First-principles data

HfTiSrBaO6 in I-4 by PBEsol => unit cell volume 260.5 Å³, number of formula units Z 2, volume per atom 13.02 Å³
Pd2TaIn in P4/mmm by r2SCAN => unit cell volume (Z = 1) 66.96 Å³, volume per atom 16.74 Å³
AlY3Si6N8O6 in Cm by PBEsol => unit cell volume (48 atoms) 545.0 Å³, volume per atom 11.35 Å³
CdGeO3 ilmenite in R-3 by rev-vdW-DF2 => unit cell volume (hexagonal axes, 30 atoms) 346.5 Å³
Al3Cu7Pd2 in Imm2 by PBEsol => unit cell volume 300.6 Å³, number of formula units Z 2, volume per atom 12.53 Å³
Sn2NiFe9 in Cmmm by MACE-MPA-0 (machine-learned potential) => unit cell volume 316.3 Å³, number of atoms in the cell 24
Cu4Ni3Hf2 in C2/m by r²SCAN+rVV10 => unit cell volume 231.5 Å³, number of atoms in the cell 18
ZrSrO2 in R3m by PBEsol => unit cell volume (hexagonal axes, Z = 3) 225.0 Å³